* (10-11)-oriented trigonal Mg₂CdO₃ surface in P-3m1, top layer a half layer of O, then Mg, O and Mg, from the bulk band edges: HSE VBM depth below vacuum 6.49 eV
* (100)-oriented monoclinic AgIBr₂ surface in C2/m, slab thickness = 14.7 Å: r²SCAN VBM depth below vacuum 5.91 eV
* trigonal HfP₂O₆F₂ in P-3m1, 2D slab, number of layers: 1: rVV10 VBM depth below vacuum 8.09 eV
* (10-1)-oriented monoclinic SrGa₂O₄ surface in P2₁/c, top layer a half layer of Sr, then 2 O, from the bulk band edges: r²SCAN VBM depth below vacuum 5.29 eV
* Na5MnO4 in Pmn21, (100) surface, ending in Na over Na and O, from the bulk band edges: HSE VBM depth below vacuum 3.97 eV
* (10-10)-oriented hexagonal FeInO₃ surface, top layer FeO₂, then In₂O₂, from the bulk band edges: r²SCAN+U VBM depth below vacuum 5.86 eV
* (010)-oriented orthorhombic NaCa₃Bi₂H surface in Immm, slab thickness = 9.4 Å: LDA VBM depth below vacuum 2.53 eV
* (010)-oriented monoclinic MgZn₂Te₃ surface in Cc, top layer ZnTe, then ZnTe, from the bulk band edges: HSE VBM depth below vacuum 5.94 eV
* chalcopyrite Ga2AsP in I-42d, (102) surface, ending in Ga2AsP over Ga2AsP, from the bulk band edges: r²SCAN VBM depth below vacuum 5.31 eV
* trigonal Sc₂S₃ in P-3m1, 2D slab, N = 3 layers: rev-vdW-DF2 VBM depth below vacuum 6.99 eV
* LaAuAsH in P3m1, (11-20) surface, 6.5 Å film: sX-LDA VBM depth below vacuum 4.60 eV
* (116)-oriented tetragonal Sr₂Ca₂As₂O surface in I4/mmm, top layer a half layer of Sr₂O, then As, from the bulk band edges: HSE VBM depth below vacuum 3.82 eV